Ca₃Mn₃(AsO₄)₄ (#14) by r2SCAN+U → electron mass 16° off the c-axis 0.52 m_e, conduction-band effective mass normal to that direction 0.47 m_e
Li₃Mn₄O₈ (#12) by r2SCAN+U → effective electron mass in the b direction 1.2 m_e, electron effective mass at 26° from the normal to the ab plane 3.0 m_e, electron mass 6° off the [10−1] direction 13 m_e
K2TlScF6 (R-3) by r2SCAN → electron effective mass in the ab plane 1.2 m_e, electron effective mass along c 2.2 m_e
K3Tm2YSe6 (C2/m) by r2SCAN+rVV10 → m_e*[100] 0.46 m_e, effective electron mass in the b direction 0.46 m_e, conduction-band effective mass normal to the (001) plane 0.72 m_e
Ba₂Pb₂YCu₃O₈ (#17) by r2SCAN → electron effective mass along c 0.67 m_e, m_e*[100] 0.68 m_e, effective electron mass in the b direction 5.3 m_e
Sr₃GaN₃ (#176) by r2SCAN → electron effective mass in the ab plane 0.20 m_e, electron effective mass along c 0.43 m_e
Sr₃NiPtO₆ (#167) by r2SCAN+U → electron effective mass in the ab plane 19 m_e, electron effective mass along c 4.0 m_e
CsLu₅Se₈ (#12) by r2SCAN+rVV10 → effective electron mass in the b direction 0.21 m_e, electron effective mass at 21° from the normal to the ab plane 1.0 m_e, electron mass 2° off the [10−1] direction 1.6 m_e
SrCdTi₂O₆ (#15) by r2SCAN → electron effective mass at 7° from the normal to the ab plane 0.69 m_e, effective electron mass in the b direction 0.84 m_e, effective electron mass at 7° to the a direction 1.5 m_e
La2NHTe (I-4m2) by r2SCAN → electron effective mass in the ab plane 0.51 m_e, electron effective mass along c 0.76 m_e
Cs₃Li₂PuBr₉ (#164) by r2SCAN+rVV10 → electron effective mass along c 14 m_e
LiMg₂HgF₈ (#65) by r2SCAN → m_e*[100] 6.6 m_e, electron effective mass along c 9.1 m_e